DFT results

compound	symmetry	functional	remark	result
Ta2Cu	No. 69	LDA	-	unit-cell volume (Z = 4) 183.9 Å³; volume per atom 15.32 Å³
Ag2F3	P4mm	r2SCAN	-	unit cell volume (5 atoms) 81.15 Å³
CsPdF3	No. 140	r²SCAN+rVV10	-	unit-cell volume (20 atoms) 340.8 Å³
CaSiAs2	No. 122	PBEsol	-	cell volume (16 atoms) 375.2 Å³; volume per atom 23.45 Å³
Na2ZnO2	No. 14	r2SCAN	-	cell volume V 258.8 Å³; number of atoms in the cell 20; volume per atom 12.94 Å³
FePt3Pd8	No. 10	PET-OMat-S (machine-learned potential)	-	unit-cell volume (Z = 1) 181.3 Å³
K2InBiI6	No. 146	MACE-MPA-0 (machine-learned potential)	-	unit-cell volume (hexagonal axes, Z = 3) 1485 Å³; volume per atom 49.50 Å³
Bi4Al2S9	P-3c1	HSE06+D3	-	unit-cell volume (Z = 2) 683.1 Å³
YSc2Te4	No. 12	r²SCAN+rVV10	-	unit cell volume 425.9 Å³; number of atoms in the cell 14
Hf2GaC	R-3m	r2SCAN	-	volume of the conventional unit cell (hexagonal axes, Z = 3) 193.4 Å³; volume per atom 16.12 Å³
TlFeBr3	No. 62	HSE06	-	cell volume 586.8 Å³; number of atoms in the cell 20
Ag4In2SnSb	Pmm2	PBE	-	unit cell volume 181.6 Å³; number of atoms in the cell 8
Ti8Pd2CoCu	No. 12	EAM (force field)	-	volume of the conventional unit cell 395.7 Å³; number of atoms in the cell 24
CdAl3	No. 187	WC	-	unit-cell volume (4 atoms) 70.55 Å³
Ca3Ga2As4	No. 15	r2SCAN	-	cell volume V (36 atoms) 873.7 Å³
EuCa6	No. 148	r2SCAN	-	unit-cell volume (hexagonal axes) 908.7 Å³; number of atoms in the cell 21
Ta4V2C3	No. 156	r²SCAN+SOC	-	volume of the unit cell 115.6 Å³; number of atoms in the cell 9
Nb4Co3PtSi8	No. 121	PBEsol	-	volume of the conventional unit cell 444.4 Å³; number of atoms in the cell 32
La2ScZrN4	No. 10	r2SCAN	-	unit cell volume 117.1 Å³; number of formula units Z 1; volume per atom 14.64 Å³
AgPtIn3	No. 10	PBEsol	-	unit cell volume (10 atoms) 207.6 Å³
KSc2AgS4	No. 10	PET-MAD-S 1.6 (machine-learned potential)	-	unit cell volume (8 atoms) 171.4 Å³
AcSnH	No. 63	r2SCAN	-	cell volume 281.8 Å³; number of formula units Z 4; volume per atom 23.48 Å³
NaLaRuH6	F-43m	SevenNet-0 (machine-learned potential)	-	conventional cell volume 388.5 Å³; number of atoms in the cell 36
MgCdZn2Se4	No. 121	r²SCAN+rVV10	-	unit cell volume (16 atoms) 395.4 Å³; volume per atom 24.71 Å³
Na2Cr2TiTe6	No. 12	r²SCAN+rVV10	-	cell volume V (Z = 2) 609.6 Å³
Hf2PdAs4	No. 115	PBEsol	-	conventional cell volume 127.3 Å³; number of formula units Z 1
ZrSi2N4	R3m	GFN1-xTB (tight binding)	doubtful: it relaxed to a cell whose proportions differ from the given one's by over 8%	unit-cell volume (hexagonal axes) 428.8 Å³; number of formula units Z 6
NiMnO3	No. 63	r²SCAN+rVV10	-	unit cell volume (20 atoms) 195.2 Å³
In2AlAs3	No. 156	PET-OMat-S (machine-learned potential)	-	volume of the conventional unit cell 165.0 Å³; number of formula units Z 1
Fe7Co	No. 187	MEAM (force field)	-	unit cell volume 93.42 Å³; number of atoms in the cell 8
CoAgCu2	P3m1	PET-OMat-S (machine-learned potential)	-	volume of the unit cell 52.91 Å³; number of formula units Z 1; volume per atom 13.23 Å³
BaPd2PGe	P4mm	rVV10	-	unit cell volume (5 atoms) 105.7 Å³